Calculations on Fe2TiSi (space group Fm-3m) with DFT-r2SCAN yield a one-dimensional root-mean-square displacement of silicon at 0 K of 4.3 pm, a one-dimensional root-mean-square displacement of silicon at 300 K of 5.7 pm, a one-dimensional root-mean-square displacement of titanium at 0 K of 3.6 pm, a one-dimensional root-mean-square displacement of titanium at 300 K of 5.1 pm, a one-dimensional root-mean-square displacement of iron at 0 K of 3.4 pm and a one-dimensional root-mean-square displacement of iron at 300 K of 5.0 pm.
With DFT-r2SCAN, we obtain for NbLi7O6 (space group R3) a one-dimensional root-mean-square displacement of lithium at 0 K of 8.0 pm, a one-dimensional root-mean-square displacement of lithium at 300 K of 10.5 pm, a one-dimensional root-mean-square displacement of oxygen at 0 K of 5.6 pm, a one-dimensional root-mean-square displacement of oxygen at 300 K of 7.9 pm, a one-dimensional root-mean-square displacement of niobium at 0 K of 3.3 pm and a one-dimensional root-mean-square displacement of niobium at 300 K of 6.2 pm.